Computed values

GGA-PBEsol predicts that Ga4S4SeTe (C2/m) has a volume of the conventional unit cell of 382.7 Å³ and a number of formula units Z of 2.
r²SCAN gives NpCuPb2O8 (C2/m, no. 12) a volume of the conventional unit cell of 327.6 Å³ and a number of atoms in the cell of 24.
r²SCAN gives VZrGe (I4/mmm, no. 139) a volume of the conventional unit cell (12 atoms) of 205.6 Å³.
GGA-PBEsol predicts that stannite SnCdCu2S4 (I-42m, no. 121) has a volume of the conventional unit cell (16 atoms) of 332.0 Å³.
PET-OMat-S+D3(BJ) (machine-learned potential) gives CdSnTe2 (R3m, no. 160) a volume of the conventional unit cell (hexagonal axes, 12 atoms) of 417.6 Å³.
r²SCAN gives FeVTa6 (Cmmm, no. 65) a volume of the conventional unit cell of 265.4 Å³, a number of atoms in the cell of 16 and a volume per atom of 16.59 Å³.
r²SCAN predicts that Au2Pd6Y (P42/mnm, no. 136) has a volume of the conventional unit cell (18 atoms) of 297.0 Å³ and a volume per atom of 16.50 Å³.
r²SCAN gives stannite-type ZnCu2GeS4 a volume of the conventional unit cell of 296.1 Å³ and a number of formula units Z of 2.